Calculations on a (001) slab of GeSiO4 [P21, #4] (7.0 Å film) with GGA-PBEsol yield a γ_surf of 1.57 J/m2.